crystal  symmetry  functional  result
RhPt6Zn  P4/mmm  r²SCAN  density of states at the Fermi level with spin-orbit coupling 1.01 per eV per atom; cohesive energy Ec including the spin-orbit interaction 4.88 eV per atom
Na3Li3CoF8  C2/m  r²SCAN+U  ⟨q_Bader⟩(Na) 0.89 e; ⟨q_Bader⟩(Li) 0.92 e; ⟨q_Bader⟩(Co) 1.48 e; ⟨q_Bader⟩(F) -0.86 e
RbNb2PS10  Pc, no. 7  r²SCAN  mean force-constant self-term for Rb 14 N/m; mean force-constant self-term for Nb 375 N/m; mean force-constant self-term for P 387 N/m; mean force-constant self-term for S 173 N/m
Ni8Ge2As  C2/m, no. 12  r²SCAN  3d-projected electron count per Ni site in the occupied bands 8.9; mean energy of the filled nickel 3d states measured from the Fermi level -1.89 eV; 4s-projected electron count per Ge site in the occupied bands 1.5; mean energy of the filled germanium 4s states measured from the Fermi level -10.08 eV; 4p-projected electron count per Ge site in the occupied bands 3.2; mean energy of the filled germanium 4p states measured from the Fermi level -4.66 eV